{"formula": "Cu₄GaGe", "sg": "Imma, no. 74", "xc": "r2SCAN meta-GGA", "ε2^inter(0.5 eV)": 83, "ε2^inter(0.75 eV)": 65, "ε2^inter(1 eV)": 63, "ε2^inter(1.25 eV)": 46, "ε2^inter(1.5 eV)": 34, "ε2^inter(2 eV)": 16}
{"formula": "InIr₅Ta₄", "sg": "Pmmm, no. 47", "xc": "r2SCAN meta-GGA", "ε2^inter(0.5 eV)": 58, "ε2^inter(0.75 eV)": 34, "ε2^inter(1 eV)": 26, "ε2^inter(1.25 eV)": 18, "ε2^inter(1.5 eV)": 16, "ε2^inter(2 eV)": 20}